Simulation summary

DFT-HSE06 predicts that Mg4Co (space group Ibam) has a magnetic moment of 1.38 μB per formula unit.

r²SCAN+rVV10 gives RbPt2IrSe6 (space group P6_3/mcm) a total magnetic moment per formula unit of 0.00 μB.

r²SCAN+rVV10 predicts that KScTe2 (space group P3m1) has a total magnetic moment of 0.00 μB/formula unit.

DFT-r2SCAN gives TlBiO4 (space group I4_1md) a net moment per formula unit of 0.00 μB.

DFT-r2SCAN gives Li4Mn4PAs3 (space group P4mm) a total spin moment of 0.00 μB per formula unit.

r²SCAN+D4 predicts that HfTe3 (space group P2_1/m) has a net moment per formula unit of 0.00 μB.

r²SCAN+U predicts that Nb4VO5 (space group R-3m) (remark: the magnetic order is undecided) has a total magnetic moment of 0.79 μB/formula unit.

r²SCAN+rVV10 gives YCI (space group C2/m) a magnetic moment per formula unit of 0.00 μB.